Formula, Theory, Remark, "Calculated Eg,ins [eV]"
GaP/Si0.6Ca0.4O1.6 interface, dielectric-dependent PBE0, a learned potential made the glass; this method failed its lab check, 7.885
GaN/DyN0.39O0.91 interface, dielectric-dependent PBE0, a learned potential made the glass; 4f levels left out, 3.223
1L WS2/Al0.8Zn0.2O1.4 interface, dielectric-dependent PBE0, a learned potential made the glass; this method failed its lab check, 6.452
GaN/Y0.6La0.4O1.5 interface, dielectric-dependent PBE0, a learned potential made the glass, 5.33
InP/Si0.7Zr0.3O1.45N0.36 interface, dielectric-dependent PBE0, a learned potential made the glass; this method failed its lab check, 6.489
GaN/BeSiO3 interface, dielectric-dependent PBE0, a learned potential made the glass, 8.98
GaSb/SiZrO4 interface, dielectric-dependent PBE0, a learned potential made the glass; this method failed its lab check, 7.309
GaN/Sc0.7Nb0.3O1.8 interface, dielectric-dependent PBE0, a learned potential made the glass, 5.45
1L WSe2/Ta0.8Sn0.2O2.4 interface, dielectric-dependent PBE0, a learned potential made the glass; this method failed its lab check, 5.524
amorphous Ga0.9Nb0.1O1.6 on Si, dielectric-dependent PBE0, a learned potential made the glass; this method failed its lab check, 5.134